DFT results

With the study of adsorption in HSE06 (starting from r2SCAN's structures), we obtain for the (100) surface of rock-salt MnO [Fm-3m] a ΔE$_{ads}$(CO) at the HSE06 level of -0.12 eV, a ΔE$_{ads}$(H$_{2}$O) at the HSE06 level of -0.37 eV and a ΔE$_{ad}$(CO) − ΔE$_{ad}$(H$_{2}$O) from hybrid DFT (HSE06) of 0.25 eV.